Simulation summary

We ran r2SCAN+U on Mn2FeCr3O8 (R-3m, no. 166) and found that its cell volume V (hexagonal axes, 42 atoms) is 455.7 Å³.